{"formula": "ScCrSi", "sg": "P4/nmm", "case": "double counting: fixed, bands: pbesol, kelvin: 600", "xc": "PBEsol+DMFT at 600 K with a fixed double counting", "magnetic ions' share of the states at the poorer edge of the gap by DMFT, taken as 0 if there is no gap or a wide band sets it [%]": 0.00}
{"formula": "FeMn", "sg": "Pmma", "xc": "PBEsol+DMFT at 600 K with a fixed double counting", "magnetic ions' share of the states at the poorer edge of the gap by DMFT, taken as 0 if there is no gap or a wide band sets it [%]": 0.00, "mean lasting moment of the Mn atoms by DMFT [μB]": 3.22}
{"formula": "CrGe2", "sg": "I4/mcm", "case": "double counting: fixed, bands: pbesol, kelvin: 600", "xc": "PBEsol+DMFT at 600 K with a fixed double counting", "magnetic ions' share of the states at the poorer edge of the gap by DMFT, taken as 0 if there is no gap or a wide band sets it [%]": 0.00}
{"formula": "MnN3V5", "sg": "Cm", "case": "double counting: following, bands: r2scan, kelvin: 600", "xc": "r2SCAN+DMFT at 600 K", "magnetic ions' share of the states at the poorer edge of the gap by DMFT, taken as 0 if there is no gap or a wide band sets it [%]": 0.00}
{"formula": "MnTa3Ti4", "sg": "Im-3m", "case": "double counting: fixed, bands: r2scan, kelvin: 600", "xc": "r2SCAN+DMFT at 600 K with a fixed double counting", "magnetic ions' share of the states at the poorer edge of the gap by DMFT, taken as 0 if there is no gap or a wide band sets it [%]": 0.00}
{"formula": "Al8Fe4Lu", "sg": "I4/mmm", "xc": "PBEsol+DMFT at 600 K with a fixed double counting", "magnetic ions' share of the states at the poorer edge of the gap by DMFT, taken as 0 if there is no gap or a wide band sets it [%]": 0.00}
{"formula": "NbCrB", "sg": "Pnma", "xc": "PBEsol+DMFT at 600 K with a fixed double counting", "magnetic ions' share of the states at the poorer edge of the gap by DMFT, taken as 0 if there is no gap or a wide band sets it [%]": 0.00, "mean lasting moment of the Cr atoms by DMFT [μB]": 0.11}
{"formula": "PdSe4V", "sg": "P6_3/mmc", "case": "double counting: fixed, bands: r2scan, kelvin: 600", "xc": "r2SCAN+DMFT at 600 K with a fixed double counting", "magnetic ions' share of the states at the poorer edge of the gap by DMFT, taken as 0 if there is no gap or a wide band sets it [%]": 0.00}